DFT results

tetragonal zinc fluoride (absolute temperature 300 K) was studied in r²SCAN, where its a-axis lattice thermal conductivity of a single 100 nm grain equals 5.6 W/(m·K), its intragranular κ_lat along the b axis (grain size 100 nm) equals 5.6 W/(m·K) and its intragrain lattice thermal conductivity along c for a grain size of 100 nm equals 7.5 W/(m·K).
MgMo2O5 [Cmcm] (absolute temperature 600 K) was studied in r2SCAN+U, where its a-axis lattice thermal conductivity of a single 100 nm grain equals 3.2 W/(m·K), its intragranular κ_lat along the b axis (grain size 100 nm) equals 2.4 W/(m·K) and its intragrain lattice thermal conductivity along c for a grain size of 100 nm equals 2.7 W/(m·K).
Within r²SCAN, FeCr2SeS3 [Cm] (absolute temperature 600 K) is found to have an a-axis lattice thermal conductivity of a single 100 nm grain of 0.90 W/(m·K), an intragranular κ_lat along the b axis (grain size 100 nm) of 1.7 W/(m·K) and an intragrain lattice thermal conductivity along c for a grain size of 100 nm of 1.4 W/(m·K).
Sc2S3 [P-3m1] (at 300 K) was studied in r2SCAN+rVV10, where its a-axis lattice thermal conductivity of a single 100 nm grain equals 6.6 W/(m·K), its intragranular κ_lat along the b axis (grain size 100 nm) equals 6.6 W/(m·K) and its intragrain lattice thermal conductivity along c for a grain size of 100 nm equals 0.79 W/(m·K).
Within r²SCAN, BaSiTeO6 [P-31c] (absolute temperature 600 K) is found to have an a-axis lattice thermal conductivity of a single 100 nm grain of 4.2 W/(m·K), an intragranular κ_lat along the b axis (grain size 100 nm) of 4.2 W/(m·K) and an intragrain lattice thermal conductivity along c for a grain size of 100 nm of 1.8 W/(m·K).
Within r²SCAN, La2Ta2O7F2 [C2/m] (absolute temperature 300 K) is found to have an a-axis lattice thermal conductivity of a single 100 nm grain of 2.9 W/(m·K), an intragranular κ_lat along the b axis (grain size 100 nm) of 7.4 W/(m·K) and an intragrain lattice thermal conductivity along c for a grain size of 100 nm of 3.1 W/(m·K).
Within r2SCAN+rVV10, TlV3O6(SeO3)2 [P63] (absolute temperature 600 K) is found to have an a-axis lattice thermal conductivity of a single 100 nm grain of 1.1 W/(m·K), an intragranular κ_lat along the b axis (grain size 100 nm) of 1.1 W/(m·K) and an intragrain lattice thermal conductivity along c for a grain size of 100 nm of 0.49 W/(m·K).
Within r²SCAN, Tb2Ti2O5S2 [I4/mmm] (absolute temperature 600 K) is found to have an a-axis lattice thermal conductivity of a single 100 nm grain of 3.7 W/(m·K), an intragranular κ_lat along the b axis (grain size 100 nm) of 3.7 W/(m·K) and an intragrain lattice thermal conductivity along c for a grain size of 100 nm of 1.3 W/(m·K).
thulium pentaphosphide (TmP5) [P21/m] (absolute temperature 300 K) was studied in r²SCAN, where its a-axis lattice thermal conductivity of a single 100 nm grain equals 3.2 W/(m·K), its intragranular κ_lat along the b axis (grain size 100 nm) equals 5.1 W/(m·K) and its intragrain lattice thermal conductivity along c for a grain size of 100 nm equals 4.0 W/(m·K).
Within r²SCAN, Pb2YSbO6 [C2/c] (absolute temperature 300 K) is found to have an a-axis lattice thermal conductivity of a single 100 nm grain of 1.2 W/(m·K), an intragranular κ_lat along the b axis (grain size 100 nm) of 1.1 W/(m·K) and an intragrain lattice thermal conductivity along c for a grain size of 100 nm of 1.3 W/(m·K).
Sm4N2S3 [C2/m] (at 300 K) was studied in r²SCAN, where its a-axis lattice thermal conductivity of a single 100 nm grain equals 2.7 W/(m·K), its intragranular κ_lat along the b axis (grain size 100 nm) equals 7.1 W/(m·K) and its intragrain lattice thermal conductivity along c for a grain size of 100 nm equals 3.1 W/(m·K).
Within r²SCAN, La2OS2 [P21/c] (absolute temperature 300 K) is found to have an a-axis lattice thermal conductivity of a single 100 nm grain of 1.9 W/(m·K), an intragranular κ_lat along the b axis (grain size 100 nm) of 2.5 W/(m·K) and an intragrain lattice thermal conductivity along c for a grain size of 100 nm of 2.2 W/(m·K).
Mg2MnSnO6 [R3] (at 600 K) was studied in r2SCAN+U, where its a-axis lattice thermal conductivity of a single 100 nm grain equals 4.4 W/(m·K), its intragranular κ_lat along the b axis (grain size 100 nm) equals 4.4 W/(m·K) and its intragrain lattice thermal conductivity along c for a grain size of 100 nm equals 4.5 W/(m·K).
Within r²SCAN, SrP8N14 [Cmcm] (at 600 K) is found to have an a-axis lattice thermal conductivity of a single 100 nm grain of 9.6 W/(m·K), an intragranular κ_lat along the b axis (grain size 100 nm) of 11 W/(m·K) and an intragrain lattice thermal conductivity along c for a grain size of 100 nm of 2.1 W/(m·K).
Within r²SCAN, barium aluminum tantalate (Ba2AlTaO6) [R-3m] (absolute temperature 600 K) is found to have an a-axis lattice thermal conductivity of a single 100 nm grain of 2.2 W/(m·K), an intragranular κ_lat along the b axis (grain size 100 nm) of 2.2 W/(m·K) and an intragrain lattice thermal conductivity along c for a grain size of 100 nm of 2.5 W/(m·K).
Ag2GeTeO6 [P-31c] (absolute temperature 600 K) was studied in r²SCAN, where its a-axis lattice thermal conductivity of a single 100 nm grain equals 1.6 W/(m·K), its intragranular κ_lat along the b axis (grain size 100 nm) equals 1.6 W/(m·K) and its intragrain lattice thermal conductivity along c for a grain size of 100 nm equals 0.64 W/(m·K).
Within r²SCAN, CaFeOSe [Cmc21] (at 300 K) is found to have an a-axis lattice thermal conductivity of a single 100 nm grain of 3.3 W/(m·K), an intragranular κ_lat along the b axis (grain size 100 nm) of 2.6 W/(m·K) and an intragrain lattice thermal conductivity along c for a grain size of 100 nm of 3.5 W/(m·K).
Within r²SCAN, BaMn2P2 [I4/mmm] (absolute temperature 300 K) is found to have an a-axis lattice thermal conductivity of a single 100 nm grain of 4.9 W/(m·K), an intragranular κ_lat along the b axis (grain size 100 nm) of 4.9 W/(m·K) and an intragrain lattice thermal conductivity along c for a grain size of 100 nm of 1.9 W/(m·K).
Within r²SCAN, samarium arsenate (SmAsO4) [I41/a] (absolute temperature 300 K) is found to have an a-axis lattice thermal conductivity of a single 100 nm grain of 6.2 W/(m·K), an intragranular κ_lat along the b axis (grain size 100 nm) of 6.2 W/(m·K) and an intragrain lattice thermal conductivity along c for a grain size of 100 nm of 4.6 W/(m·K).
RbZn(HSeO3)2Cl [P2/c] (absolute temperature 300 K) was studied in r²SCAN, where its a-axis lattice thermal conductivity of a single 100 nm grain equals 1.1 W/(m·K) and its intragrain lattice thermal conductivity along c for a grain size of 100 nm equals 1.4 W/(m·K).
Within r2SCAN+rVV10, Ba3LaYS6 [R-3c] (absolute temperature 600 K) is found to have an a-axis lattice thermal conductivity of a single 100 nm grain of 0.68 W/(m·K), an intragranular κ_lat along the b axis (grain size 100 nm) of 0.68 W/(m·K) and an intragrain lattice thermal conductivity along c for a grain size of 100 nm of 1.1 W/(m·K).
tephroite (manganese orthosilicate) (absolute temperature 600 K) was studied in r2SCAN+U, where its a-axis lattice thermal conductivity of a single 100 nm grain equals 1.3 W/(m·K), its intragranular κ_lat along the b axis (grain size 100 nm) equals 2.3 W/(m·K) and its intragrain lattice thermal conductivity along c for a grain size of 100 nm equals 2.4 W/(m·K).
AgNiAuO4 [Imma] (absolute temperature 300 K) was studied in r2SCAN+U, where its a-axis lattice thermal conductivity of a single 100 nm grain equals 1.7 W/(m·K), its intragranular κ_lat along the b axis (grain size 100 nm) equals 2.1 W/(m·K) and its intragrain lattice thermal conductivity along c for a grain size of 100 nm equals 1.5 W/(m·K).
SrInAsO [P63mc] (absolute temperature 300 K) was studied in r²SCAN, where its a-axis lattice thermal conductivity of a single 100 nm grain equals 4.0 W/(m·K), its intragranular κ_lat along the b axis (grain size 100 nm) equals 4.0 W/(m·K) and its intragrain lattice thermal conductivity along c for a grain size of 100 nm equals 2.2 W/(m·K).